Task: estimate the r²SCAN+rVV10 result for the 119Sn Mössbauer parameters of monoclinic SnLa<sub>6</sub>As<sub>2</sub>Te<sub>3</sub> (space group C2/m, #12).
Answer: isomer shift (IS) at the Sn site relative to CaSnO<sub>3</sub> or SnO<sub>2</sub> 2.00 mm/s, tin quadrupole splitting Δ -0.14 mm/s, principal EFG component V<sub>zz</sub> at the Sn site 1.68 ×10²¹ V/m² and electric field gradient asymmetry η at the tin nucleus 0.14

Task: estimate the DFT-r2SCAN result for tetragonal Sn<sub>2</sub>Zr<sub>2</sub>Sc (space group P4/mbm, #127).
Answer: mean atoms-in-molecules (AIM) basin volume for Sc 13.9 Å^3, mean atoms-in-molecules (AIM) basin volume for Zr 19.6 Å^3 and mean atoms-in-molecules (AIM) basin volume for Sn 31.3 Å^3

Q: What does DFT-HSE06 give for orthorhombic RuO<sub>2</sub> (space group Pbcn, #60)?
A: The max abs(m) in Ru atomic spheres is 1.10 Bohr magnetons.

Task: estimate the DFT-r2SCAN result for hexagonal Ni<sub>13</sub>Nd<sub>3</sub>B<sub>2</sub> (space group P6/mmm, #191) (remark: 4f moments left out).
Answer: logarithmic volume derivative of the magnetic moment 2.17 and incompressibility K 159 GPa

Task: estimate the DFT-r2SCAN result for rhombohedral Zn<sub>17</sub>HfCa (space group R3m, #160).
Answer: CIE L* 82, CIE a* 1, b* value -4 and C* 4

Task: estimate the r²SCAN+U and HSE06 result for rhombohedral CrMn<sub>3</sub>La<sub>3</sub>SrO<sub>12</sub> (space group R3, #146).
Answer: static dielectric constant ε<sub>0</sub> 32

Task: estimate the DFT-r2SCAN result for MgAs2O6 (space group P63/mcm) (at 600 K).
Answer: force from third-order IFCs as % of that from second-order IFCs at classical thermal displacements 15, percentage of the inverse lifetime of heat-carrying phonons due to four-phonon collisions 10 and off-diagonal contribution to lattice thermal conductivity in percent 9

Task: estimate the r²SCAN+U result for monoclinic Ni<sub>2</sub>Ba<sub>2</sub>ClF<sub>7</sub> (space group P2<sub>1</sub>/m, #11).
Answer: phonon cutoff frequency 523 cm^-1, highest LO phonon frequency at Γ 522 cm^-1, centroid of the phonon DOS 225 cm^-1, first-moment Debye temperature 432 K, largest gap in the phonon spectrum 0 cm^-1 and zero-point vibrational energy (ZPVE) 41.9 meV atom⁻¹

Task: estimate the r²SCAN+rVV10 result for C8H6AgF6N4P (space group Fdd2).
Answer: principal EFG component V<sub>zz</sub> at the Ag site 11.9 ×10²¹ V/m², electric field gradient asymmetry η at the silver nucleus 0.72, principal EFG component V<sub>zz</sub> at the P site 0.155 ×10²¹ V/m² and electric field gradient asymmetry η at the phosphorus nucleus 0.46

Q: What does DFT-r2SCAN give for tetragonal Y<sub>2</sub>O<sub>2</sub>Te (space group I4/mmm, #139)?
A: The principal EFG component V<sub>zz</sub> at the Y site is 7.83 ×10²¹ V/m², the electric field gradient asymmetry η at the yttrium nucleus is 0.00, the principal EFG component V<sub>zz</sub> at the O site is 0.83 ×10²¹ V/m², the electric field gradient asymmetry η at the oxygen nucleus is 0.00, the O NQCC (absolute value) is 0.514 MHz and the highest nuclear quadrupole resonance frequency of oxygen is 0.154 MHz.

Task: estimate the DFT-r2SCAN result for the (331) surface of half-Heusler HfIrSb (space group F-43m) (ending in Hf over Ir).
Answer: WF 3.6 eV

Q: What does DFT-HSE06 give for RbLi2Br2Cl (space group Cmcm)?
A: The theoretical bandgap energy is 5.8 eV.